Calculations on Sr4Se3 [R-3m] with optPBE-vdW yield a unit-cell volume (hexagonal axes, Z = 3) of 738.2 Å³. Calculations on ordered W0.5Mo0.5N [P3m1] with PET-OMAD-S (machine-learned potential) yield a unit cell volume of 79.45 Å³, a number of atoms in the cell of 8 and a volume per atom of 9.932 Å³. Calculations on Sr3BiBr3 [Pm-3m] with r2SCAN meta-GGA yield a volume of the unit cell of 271.8 Å³, a number of atoms in the cell of 7 and a volume per atom of 38.83 Å³. With GFN1-xTB (tight binding), we obtain for W3ReS4Se4 [P3m1] (remark: doubtful: it relaxed to a cell whose proportions differ from the given one's by over 8%) a cell volume V (Z = 1) of 216.0 Å³. Calculations on rock-salt YS with DFT (PBEsol) yield a volume of the conventional unit cell of 162.6 Å³, a number of formula units Z of 4 and a volume per atom of 20.32 Å³. With DFT (PBEsol), we obtain for Co2ZnSi [P4/mmm] a volume of the unit cell (Z = 1) of 43.16 Å³. Calculations on Be2TaVB2 [P-6m2] with DFT (PBEsol) yield a volume of the conventional unit cell of 54.66 Å³ and a number of atoms in the cell of 6. With HSE06 hybrid DFT, we obtain for Al5BiAs2Se3 [Pmm2] a volume of the conventional unit cell (Z = 1) of 283.6 Å³. With r2SCAN+U, we obtain for CaMn(BO3)2 [R-3] a unit cell volume (hexagonal axes, Z = 3) of 301.2 Å³. With vdW-DF3-opt2, we obtain for EuSe2 [I4/mcm] a cell volume V (Z = 4) of 301.6 Å³. With r2SCAN+rVV10, we obtain for MgTe [R-3m] a unit cell volume (hexagonal axes) of 483.7 Å³, a number of formula units Z of 6 and a volume per atom of 40.31 Å³. Calculations on TaCo2Al [P4/mmm] with DFT (PBE) yield a unit cell volume of 51.61 Å³ and a number of atoms in the cell of 4. With BEEF-vdW, we obtain for CoGa2 [Fm-3m] a unit-cell volume of 185.1 Å³ and a number of formula units Z of 4. With PBE+D3(BJ), we obtain for Sb2Se3 [Pnma] a unit cell volume (Z = 4) of 527.3 Å³. Calculations on Li2ZnGeS2Se2 [Fmm2] with r2SCAN meta-GGA yield a volume of the conventional unit cell of 680.9 Å³ and a number of atoms in the cell of 32. Calculations on half-Heusler NiMnSb with DFT (PBE) yield a unit cell volume (Z = 4) of 206.3 Å³ and a volume per atom of 17.19 Å³.